Calculated properties

When SrIn2UCl8 (Pmmm) is calculated with r²SCAN+rVV10, the μ_U is 1.93 μ_B.